Computed values

Q: What does GGA-PBEsol give for SrCdO2 (Fd-3m) (carriers: electrons, per-atom: 0.1)?
A: The critical temperature for superconductivity at an electron doping concentration of 0.1 per atom is 24.7 K, the superconducting critical temperature T_c at an electron doping of 0.1 per atom (anisotropic theory) is 26.2 K, the e-ph coupling parameter at an excess electron concentration of 0.1 per atom is 2.04 and the logarithmic moment ω_log of the Eliashberg function at a doping level of 0.1 e⁻/atom is 12.0 meV.